First-principles data

Formula & Symmetry & Functional & Unit-cell volume (hexagonal axes, 30 atoms) [Å³] \\
\hline
GaAl$_{4}$P$_{4}$As & R3m & r²SCAN+D4 & 622.3 \\